Computed values

Within r2SCAN, Sc2RuAl4Ge2 (No. 139) is found to have a volume per atom of 17.7 A^3/atom. C8H5NO3 (P21/c) was studied in r2SCAN+rVV10, where its volume per atom equals 10.0 A^3/atom.